Q: What does HSE06 give for Ga2Sn4BiAs in Aem2?
A: The DOS near E_F (about ±0.4 eV) is 0.078 states/eV per atom.

Task: estimate the r²SCAN-L result for In4Co4BiSb3 in P-43m.
Answer: DOS near E_F (about ±0.4 eV) 0.810 states/eV per atom

Task: estimate the PBEsol result for a neutral N vacancy in cubic ZrN (32 atoms/cell).
Answer: DOS near E_F (about ±0.4 eV) 0.349 states/eV per atom

Q: What does BEEF-vdW give for Al substituting for Ga (site 3 of 3) in Ca2Cu3ZnGa4 in P-4m2 (1 in 16)?
A: The DOS near E_F (about ±0.4 eV) is 0.421 states/eV per atom.

Task: estimate the HSE12 result for W substituting for V in gamma-VH2 in Fm-3m (1 in 16).
Answer: DOS near E_F (about ±0.4 eV) 0.370 states/eV per atom

Task: estimate the AM05 result for V3Al in Pm-3n.
Answer: DOS near E_F (about ±0.4 eV) 1.489 states/eV per atom

Q: What does HISS give for VTa4TiC6 in P-3m1?
A: The DOS near E_F (about ±0.4 eV) is 0.271 states/eV per atom.

Task: estimate the BEEF-vdW result for CoPd4 in I4/mmm (moments aligned in the same direction).
Answer: DOS near E_F (about ±0.4 eV) 1.278 states/eV per atom, DOS spin polarization near E_F -37.44 % and largest single-site spin moment (m_max) 2.028 Bohr magnetons

Task: estimate the r2SCAN result for Pb substituting for Pd in delta-Pd2Al3 in P-3m1 (5.56% Pb).
Answer: DOS near E_F (about ±0.4 eV) 0.202 states/eV per atom

Q: What does r2SCAN give for neutral Pt on the P site (4-fold site) in Ca2MgPt7P3 in I-4m2 (26 atoms/cell)?
A: The DOS near E_F (about ±0.4 eV) is 0.349 states/eV per atom.

Task: estimate the HSEsol result for a neutral Ca vacancy in CaPtGa in P-6m2 (36 atoms/cell).
Answer: DOS near E_F (about ±0.4 eV) 0.447 states/eV per atom

Task: estimate the HSE06 result for Au-site Ga (12-fold site) in Au5SiSb in P4/mmm (site fraction 1/20).
Answer: DOS near E_F (about ±0.4 eV) 0.252 states/eV per atom